HSE06 with spin–orbit coupling run on Si0.78125Ge0.09375Sn0.125/Si0.625Ge0.25Sn0.125 heterojunction, strained to Si0.25Ge0.75 (001) finished: band offset VBM(Si0.78125Ge0.09375Sn0.125) − VBM(Si0.625Ge0.25Sn0.125) = -0.147 eV, calculated energy gap of Si0.625Ge0.25Sn0.125 = 0.818 eV
DFT (r2SCAN) run on Na2Fe2OSe2 [I4/mmm] finished: 1D u_rms(Na) at 0 K = 0.069 Å, 1D u_rms(Fe) at 0 K = 0.049 Å, 1D u_rms(O) at 0 K = 0.059 Å, 1D u_rms(Se) at 0 K = 0.043 Å
DFT (r2SCAN) run on theta-Al2O3 finished: density = 3.62 g/cm³, E_coh = 6.43 eV atom⁻¹ [measured: density 3600 kg/m³ (θ, approximate value); Al2O3 (α, R-3c): cohesive energy 3052 kJ/mol (0 K, from formation enthalpies)]
r2SCAN+rVV10 run on Mg2Ti2Se5 [C2/m] finished: formation enthalpy = -1.36 eV atom⁻¹
DFT (r2SCAN) run on NbRh3Zn2 [P4/mmm] finished: modulus of the zinc nuclear quadrupole coupling e²Qq/h = 1.33 MHz, Zn NQR frequency ν_NQR (highest line) = 0.399 MHz
HISS run on CuAuSn8 [C222] finished: density of electronic states g(E) within roughly 0.2 eV on either side of the Fermi level = 0.380 states/eV per atom
r2SCAN+rVV10 run on Cd0.875Fe0.125Se [P63mc], random alloy finished: formation enthalpy = -0.66 eV atom⁻¹
DFT (r2SCAN) run on pyrite CuS2, (100) slab finished: OH adsorption energy (r2SCAN) = 1.03 eV, OOH adsorption energy (r2SCAN) = 4.39 eV, E_ads(OH) − E_ads(OOH) (r2SCAN) = -3.358 eV
r2SCAN+rVV10 run on Ba3Te2S [P-3m1], at 300 K finished: 50% quantile of the κ_L-weighted phonon frequency distribution for a 100 nm grain size = 52 1/cm, 90% quantile of the κ_L-weighted phonon frequency distribution for a 100 nm grain size = 87 1/cm
DFT (r2SCAN) run on TiPdCuZn [F-43m] finished: interband ε_2 at 3 eV = 15, interband ε_2 at 5 eV = 7.5
DFT (r2SCAN) run on Pb3CuSiSe4Br3 [P63] finished: density = 6.24 g/cm³, energy above the convex hull of competing phases = 32 meV atom⁻¹, E_coh = 3.30 eV atom⁻¹
r2SCAN+rVV10 run on ordered GaTe0.25Se0.75 [P63mc], T = 600 K finished: a-axis κ_ph within one 100 nm crystallite = 5.3 W m-1 K-1, b-axis lattice thermal conductivity of a single 100 nm grain = 5.3 W m-1 K-1, lattice thermal conductivity κ_L of an individual 100 nm crystallite along the c axis = 0.26 W m-1 K-1
DFT (r2SCAN) run on CrFe2Ru [P4/mmm] finished: nearest-neighbour bond length d(Cr–Fe) = 2.62 Å, nearest-neighbour bond length d(Fe–Ru) = 2.62 Å
DFT (r2SCAN) run on Fr2HgF4 [I4/mmm] finished: E_g (r2SCAN, no SOC) = 2.52 eV
DFT (r2SCAN) run on Zr3AlN [Cmcm] finished: ρ × λ (worst axis) = 57.2 ×10⁻¹⁶ Ω m²
HISS run on Zr2CoSi2 [C2/m], +1.6% [010] uniaxial strain finished: density of electronic states g(E) within roughly 0.2 eV on either side of the Fermi level = 0.401 states/eV per atom, strain-induced change in total energy = 2.955 meV atom⁻¹, σ_uniaxial (tensile > 0) = 3.885 GPa
vdW-DF-cx run on Au2GaAlSe4 [I-42m] finished: lowest zone-centre optic mode frequency (negative when imaginary) = -38.46 1/cm
DFT (r2SCAN) run on Zr3InN [Cmcm] finished: orbital-resolved DOS at E_F for Zr 4d (eV⁻¹ per Zr atom) = 0.68, orbital-resolved DOS at E_F for In 5s (eV⁻¹ per In atom) = 0.015, orbital-resolved DOS at E_F for In 5p (eV⁻¹ per In atom) = 0.19, orbital-resolved DOS at E_F for N 2p (eV⁻¹ per N atom) = 0.040
r2SCAN+rVV10 run on CaMg2BiAs [P3m1], T = 300 K finished: a-axis κ_ph within one 100 nm crystallite = 2.5 W m-1 K-1, b-axis lattice thermal conductivity of a single 100 nm grain = 2.5 W m-1 K-1, lattice thermal conductivity κ_L of an individual 100 nm crystallite along the c axis = 1.7 W m-1 K-1
DFT (r2SCAN) run on wurtzite-stannite Cu2HgGeS4 finished: root mean square displacement (RMSD) of Ge along the crystallographic a axis at 298 K = 0.091 Å, square root of the b-axis mean-square displacement of Ge at 298 K = 0.090 Å, rms thermal displacement of Ge atoms parallel to c at 298 K = 0.088 Å, root mean square displacement (RMSD) of S along the crystallographic a axis at 298 K = 0.100 Å, square root of the b-axis mean-square displacement of S at 298 K = 0.101 Å, rms thermal displacement of S atoms parallel to c at 298 K = 0.096 Å
r2SCAN+rVV10 run on CsBaVSe4 [P21/m] finished: mean atomic volume = 32.6 Å³/atom
r2SCAN with HSE06 band edges run on CaAs2O6 [P-31m], Ca(i) defect, Δμ at the growth limit of lowest defect ΔH_f (remark: further charges may be stable) finished: formation energy at the VBM for charge state +2 = -2.53 eV, formation energy at the VBM for charge state +1 = 1.63 eV, formation energy at the VBM for charge state 0 = 5.21 eV
r2SCAN+rVV10 run on hexagonal Nb3Se4 (10-10)/α-Co2Si (100) stack finished: work of separation (WoS) = 2.42 J/m2, shortest interatomic distance across the interface = 2.27 Å, CPD = -0.49 eV
DFT (r2SCAN) run on Ti2V3C4 [C2/m] finished: interband ε_2 at 0.5 eV = 58, interband ε_2 at 0.75 eV = 42, interband ε_2 at 1 eV = 35, interband ε_2 at 1.25 eV = 31, interband ε_2 at 1.5 eV = 24, interband ε_2 at 2 eV = 18
DFT (r2SCAN) run on PdIn2Ga3 [P63/mmc] finished: energy width ΔE of the hyperbolic window = 0.00 eV, avg. Im ε_inter for λ from 800 to 2500 nm = 88
DFT (r2SCAN) run on Rh6Ga5 [Immm] finished: nearest-neighbour bond length d(Rh–Ga) = 2.51 Å
DFT (r2SCAN) run on ScTi5N4 [C2/m] finished: bare plasma frequency ω_pl = 3.03 eV, r.m.s. Fermi speed = 3.21 ×10⁵ m/s, ρ·λ = 18.0 ×10⁻¹⁶ Ω m², min. plasma freq. = 2.21 eV, largest intraband plasma frequency = 3.92 eV, product of resistivity and electron mean free path along the most favourable axis = 10.7 ×10⁻¹⁶ Ω m²
DFT (r2SCAN) run on Cu(HSeO3)2 [P21/c] finished: logarithmic derivative of the magnetic moment with respect to volume = 0.00
DFT (r2SCAN) run on Co2NiInN [P4/mmm] finished: Fermi-level density of states = 0.44 per eV per atom
r2SCAN+U run on Ba2Fe(BO3)2 [P-1] finished: max. phonon frequency = 1334 1/cm, highest LO phonon frequency at Γ = 1333 1/cm, phonon band center = 440 1/cm, first-moment Debye temperature = 845 K, largest phonon band gap = 231 1/cm, zero-point energy correction = 81.9 meV atom⁻¹
r2SCAN with HSE06 band edges run on post-titanite CaGe2O5, Cl(O) defect, 4g site at (0.16, 0.06, 0), under growth conditions most favorable to the defect (remark: further charges may be stable) finished: E_form (E_F at midgap) = 2.08 eV
hybrid DFT (HSE06) run on ZrHf2S [Cmcm] finished: formation enthalpy = -0.82 eV atom⁻¹